{"formula": "La6Ru2N", "sg": "P21/c", "xc": "DFT (r2SCAN)", "first-neighbor distance r(La–N) [Å]": 2.53, "first-neighbor distance r(La–Ru) [Å]": 2.56}